Simulation summary

optB88-vdW gives LaYPt2 (Amm2) a cell volume V of 192.7 Å³ and a number of atoms in the cell of 8.
r²SCAN gives BaU4O12 (Im-3m) a cell volume V (Z = 2) of 605.2 Å³.
SevenNet-0 (machine-learned potential) predicts that ZnIn2Te2Se2 (#5) has a cell volume V of 446.3 Å³ and a number of atoms in the cell of 14.
EAM (force field) predicts that TiWCo4 (#216) has a cell volume V of 310.3 Å³ and a number of formula units Z of 4.